r2SCAN predicts that Co$_3$FeZr$_2$ [R-3m, #166] has a CIELAB lightness L* of 81, an a* value of -2, a b* value of 2 and a CIELAB chroma C* of 2. r2SCAN gives Zr4IrPd [P4/mcc] a CIELAB lightness L* of 81, an a* value of 1, a b* value of 7 and a CIELAB chroma C* of 7. r2SCAN predicts that P$_3$Rh$_6$SiSr [P-6m2, #187] has a CIELAB lightness L* of 77, an a* value of 2, a b* value of -2 and a CIELAB chroma C* of 2. r2SCAN predicts that AuMg$_8$Pd$_2$ [C2/m, #12] has a CIELAB lightness L* of 90, an a* value of -1, a b* value of 4 and a CIELAB chroma C* of 4. r2SCAN gives YScMgRu [P4mm] a CIELAB lightness L* of 79, an a* value of -2, a b* value of 6 and a CIELAB chroma C* of 7. r²SCAN+rVV10 predicts that Bi$_2$SbSc$_4$Se [P2/m, #10] has a CIELAB lightness L* of 70, an a* value of 0.00, a b* value of -2 and a CIELAB chroma C* of 2. r2SCAN gives Ag$_3$Ca$_2$Ge$_4$In [P-4m2, #115] a CIELAB lightness L* of 74, an a* value of 1, a b* value of -3 and a CIELAB chroma C* of 3. r2SCAN predicts that BaIn$_4$Mg$_6$ [P-6m2, #187] has a CIELAB lightness L* of 87, an a* value of 1, a b* value of -1 and a CIELAB chroma C* of 2. r2SCAN predicts that Pt$_2$Sc$_2$Sn [C2/c, #15] has a CIELAB lightness L* of 75, an a* value of 3, a b* value of 5 and a CIELAB chroma C* of 6. r2SCAN gives AuYZn$_3$ [P2$_1$/m, #11] a CIELAB lightness L* of 84, an a* value of -1, a b* value of 4 and a CIELAB chroma C* of 4. r2SCAN gives Fe$_2$HfTa [P4/mmm, #123] a CIELAB lightness L* of 78, an a* value of 0.00, a b* value of 1 and a CIELAB chroma C* of 1. r2SCAN gives Al$_4$Ga$_4$Mg [I4/mmm, #139] a CIELAB lightness L* of 96, an a* value of 0.00, a b* value of 0.00 and a CIELAB chroma C* of 0.00. r2SCAN gives In2Sn4Bi [Cmmm] a CIELAB lightness L* of 93, an a* value of 1, a b* value of -1 and a CIELAB chroma C* of 1. r2SCAN gives Al$_3$Co [P6$_3$/mmc, #194] a CIELAB lightness L* of 76, an a* value of 0.00, a b* value of 2 and a CIELAB chroma C* of 2. r2SCAN gives Cu$_3$Ni$_2$ [R-3m, #166] a CIELAB lightness L* of 83, an a* value of 2, a b* value of 4 and a CIELAB chroma C* of 5. r²SCAN+rVV10 gives BiSe$_6$Ti$_2$ [C2/m, #12] a CIELAB lightness L* of 67, an a* value of 0.00, a b* value of 6 and a CIELAB chroma C* of 6.